r²SCAN run on AlBaGeF [P4/nmm] finished: conventional cell volume (Z = 2) = 176.8 Å³
PET-OMAD-S (machine-learned potential) run on Si2GeSn [Pmm2] finished: conventional cell volume = 95.51 Å³, number of formula units Z = 1
vdW-DF-C09 run on Hg3Se2S [Cm] finished: conventional cell volume (12 atoms) = 337.9 Å³
GFN1-xTB (tight binding) run on NbW7 [P-4m2] finished: conventional cell volume (Z = 1) = 139.0 Å³
MACE-MPA-0 (machine-learned potential) run on HfGeSi2O8 [C222] finished: conventional cell volume (24 atoms) = 255.2 Å³, volume per atom = 10.63 Å³
r²SCAN run on GaV4GeC2 [P-6m2] finished: conventional cell volume = 94.00 Å³, number of formula units Z = 1, volume per atom = 11.75 Å³
r2SCAN+rVV10 run on Cu3ZnTe4 [P3m1] finished: conventional cell volume (8 atoms) = 202.6 Å³
HSE06 run on monoclinic silver carbonate finished: conventional cell volume = 164.5 Å³, number of formula units Z = 2
r2SCAN+U run on MnCoYBaO5 [P4mm] finished: conventional cell volume = 115.4 Å³, number of atoms in the cell = 9
r²SCAN run on Cs2GaAlSe4 [C2/c] finished: conventional cell volume (64 atoms) = 2065 Å³
PBEsol run on SnZrSe4 [I-4] finished: conventional cell volume (12 atoms) = 361.3 Å³
r²SCAN run on NbSiSb [P4/nmm] finished: conventional cell volume = 109.5 Å³, number of atoms in the cell = 6, volume per atom = 18.26 Å³
PBEsol run on ZrLaNO2 [Pmma] finished: conventional cell volume (10 atoms) = 141.6 Å³
r2SCAN+rVV10 run on AgMgGaSe3 [Cm] finished: conventional cell volume = 300.8 Å³, number of formula units Z = 2
PET-OMat-S (machine-learned potential) run on Sc2HfZr2Co2 [P1] finished: conventional cell volume (14 atoms) = 273.1 Å³
PBE run on In2CdSe2Te2 [Ama2] finished: conventional cell volume = 953.3 Å³, number of formula units Z = 4